First-principles data

formula; symmetry; method; result
Rh₂Eu; Fd3̄m; r2SCAN; "field gradient Vzz (Eu) 0.00 ×10²¹ V/m²; field gradient Vzz (Rh) -5.07 ×10²¹ V/m²; field gradient's asymmetry (Rh) 0.00"
UHgBaBr₆; P3̄1c; r²SCAN+rVV10; "field gradient Vzz (Ba) 4.12 ×10²¹ V/m²; field gradient's asymmetry (Ba) 0.00; quadrupole coupling size (Ba) 23.5 MHz; highest NQR line (Ba) 11.7 MHz; field gradient Vzz (Br) 7.42 ×10²¹ V/m²; field gradient's asymmetry (Br) 0.59"
La4AgGa12; Im-3m; r2SCAN; "field gradient Vzz (La) 7.04 ×10²¹ V/m²; field gradient's asymmetry (La) 0.00; quadrupole coupling size (La) 35.1 MHz; highest NQR line (La) 7.52 MHz; field gradient Vzz (Ag) 0.00 ×10²¹ V/m²"
GaAg₂Ca₂; Immm; r2SCAN; "field gradient Vzz (Ca) 0.94 ×10²¹ V/m²; field gradient's asymmetry (Ca) 0.74; quadrupole coupling size (Ca) 0.927 MHz; highest NQR line (Ca) 0.187 MHz; field gradient Vzz (Ag) 13.9 ×10²¹ V/m²; field gradient's asymmetry (Ag) 0.25"